Computed values

Task: estimate the HSE06 hybrid DFT result for V_{Hg} in Hg₂Ge₂AsP₃ (No. 5).
Answer: (2-/1-) CTL above the VBM 0.03 eV and (2-/1-) CTL below the CBM 0.46 eV

Task: estimate the HSE06 hybrid DFT result for Cd_{Te} in cadmium telluride (CdTe) (No. 181) (remark: further charges may be stable; From another starting structure this defect rearranged the whole cell, so a lower form exists, its energies are upper limits, and its levels may be wrong).
Answer: (0/2+) CTL above the VBM 0.79 eV and (0/2+) CTL below the CBM 0.13 eV

Q: What does HSE06 hybrid DFT give for Cu_{Zr} in a-Zr₃₃.₃₃O₆₆.₆₇ (mean over sites) (remark: this method failed its lab check; a learned potential made the glass)?
A: The (2-/1-) CTL above the VBM is 1.41 eV, the (2-/1-) CTL below the CBM is 3.80 eV, the (3-/2-) CTL above the VBM is 3.57 eV and the (3-/2-) CTL below the CBM is 1.64 eV.

Q: What does HSE06 hybrid DFT give for Snᵢ in ilmenite-type calcium tin oxide (remark: further charges may be stable)?
A: The (2+/4+) CTL above the VBM is 2.92 eV, the (2+/4+) CTL below the CBM is 1.88 eV, the (0/2+) CTL above the VBM is 3.80 eV and the (0/2+) CTL below the CBM is 0.99 eV.

Q: What does r2SCAN with HSE06 band edges give for As_{Al} in luzonite Ga₀.₇₅Al₀.₂₅As?
A: The (1+/2+) CTL above the VBM is 0.51 eV, the (1+/2+) CTL below the CBM is 1.15 eV, the (0/1+) CTL above the VBM is 0.97 eV and the (0/1+) CTL below the CBM is 0.69 eV.

Q: What does PBE0 give for the Sc_{Al}–Mg_{Al} center in 2H-aluminum nitride?
A: The (1-/0) CTL above the VBM is 1.06 eV.

Q: What does HSE06 hybrid DFT give for V_{O} in yttrium oxyfluoride (YOF) (No. 62)?
A: The (1+/2+) CTL above the VBM is 3.63 eV, the (1+/2+) CTL below the CBM is 3.03 eV, the (0/1+) CTL above the VBM is 4.40 eV, the (0/1+) CTL below the CBM is 2.26 eV, the (1-/0) CTL above the VBM is 6.10 eV and the (1-/0) CTL below the CBM is 0.55 eV.

Task: estimate the DD-RSH-CAM result for V_{S} in ordered ZnSe₀.₅S₀.₅ (No. 156).
Answer: (0/2+) CTL above the VBM 1.63 eV and (0/2+) CTL below the CBM 1.65 eV

Q: What does HSE06 hybrid DFT give for Mg on Cu's site in Cu2HgSiTeS3 (Cm)?
A: The (0/1+) CTL above the VBM is 1.20 eV and the (0/1+) CTL below the CBM is 0.01 eV.

Q: What does PBE0 give for the V_{Si}–C_{Si} center in quartz (silicon dioxide) (No. 154) (remark: the host may rearrange around C_Si–v_Si(-1); C_Si–v_Si(-2) has rearranged away from the named sites; the host may rearrange around C_Si–v_Si(-2); C_Si–v_Si(-2) may not be converged; C_Si–v_Si can rearrange into a lower defect)?
A: The (2-/1-) CTL above the VBM is 4.42 eV.

Task: estimate the PBE0 result for F on O's site next to N on O's site in monoclinic HfO2 (P21/c).
Answer: (3+/5+) CTL above the VBM 1.43 eV, (0/3+) CTL above the VBM 1.87 eV and (1-/0) CTL above the VBM 6.07 eV

Q: What does HSE06 hybrid DFT give for Si on Ga's site next to a vacancy of Ga in wurtzite GaN (P63mc)?
A: The (0/1+) CTL above the VBM is 0.94 eV, the (0/1+) CTL below the CBM is 2.26 eV, the (1-/0) CTL above the VBM is 1.48 eV, the (1-/0) CTL below the CBM is 1.72 eV, the (2-/1-) CTL above the VBM is 1.86 eV and the (2-/1-) CTL below the CBM is 1.33 eV.

Task: estimate the r2SCAN with HSE06 band edges result for V_{Hg} in HgGa₄P₄Se (No. 160) (remark: further charges may be stable).
Answer: (1-/0) CTL above the VBM 0.08 eV, (1-/0) CTL below the CBM 1.55 eV, (2-/1-) CTL above the VBM 0.21 eV and (2-/1-) CTL below the CBM 1.42 eV

Q: What does HSE06 hybrid DFT give for O on Sb's site in CdAl4Sb4S (R3m) (site 3a at 0 0 0.95)?
A: The (1-/1+) CTL above the VBM is 0.63 eV and the (1-/1+) CTL below the CBM is 0.71 eV.

Q: What does r2SCAN+rVV10 with HSE06 band edges give for Mg_{Cu} in BaYCuSe₃ (No. 63) (remark: further charges may be stable)?
A: The (0/1+) CTL above the VBM is 1.74 eV and the (0/1+) CTL below the CBM is 0.04 eV.

Task: estimate the r2SCAN with HSE06 band edges result for C_{O} in Gd2S3-type yttrium(III) oxide (site 4c at 0.13 0.25 0.78) (remark: further charges may be stable).
Answer: (2-/1-) CTL above the VBM 3.50 eV and (2-/1-) CTL below the CBM 0.78 eV